DFT results

* Li$_{8}$N$_{2}$Te [No. 109], C incorporated on the N sublattice: HSE06 (+/0) charge transition level above the VBM 0.67 eV, (+/0) charge transition level below the CBM 2.72 eV, (0/−) charge transition level above the VBM 1.82 eV, (0/−) charge transition level below the CBM 1.57 eV
* Zr3NiPdAuAl3 [P-6]: r2SCAN wavelength of the dip in reflectivity 400 nm, reflectance at the dip 46 %